HSE06 gives Rb7Fe2O8 [P21/c] a maximum absolute site-projected moment within Fe spheres of 3.02 Bohr magnetons and a maximum absolute site-projected moment within O spheres of 0.13 Bohr magnetons.
HSE06 gives NiFe3Sn2(PO4)6 [R3] a maximum absolute site-projected moment within Fe spheres of 3.98 Bohr magnetons, a maximum absolute site-projected moment within Ni spheres of 1.73 Bohr magnetons and a maximum absolute site-projected moment within O spheres of 0.10 Bohr magnetons.
HSE06 predicts that SrCu2(SeO3)2Cl2 [P21] has a maximum absolute site-projected moment within Cu spheres of 0.75 Bohr magnetons.
HSE06 predicts that MnRhPuO6 [C2/c] has a maximum absolute site-projected moment within Mn spheres of 3.37 Bohr magnetons, a maximum absolute site-projected moment within Pu spheres of 2.40 Bohr magnetons and a maximum absolute site-projected moment within O spheres of 0.16 Bohr magnetons.
HSE06 gives Ba2Ni2ClF7 [P21/m] a maximum absolute site-projected moment within Ni spheres of 1.73 Bohr magnetons.
HSE06 predicts that Pr5Ta2O12 [C2/m] (remark: 4f moments left out) has a maximum absolute site-projected moment within Ta spheres of 0.17 Bohr magnetons.
HSE06 gives CaTi4S8 [R-3m] a maximum absolute site-projected moment within Ti spheres of 0.47 Bohr magnetons.
HSE06 predicts that KCuAuBr6 [P1] has a maximum absolute site-projected moment within Cu spheres of 0.55 Bohr magnetons.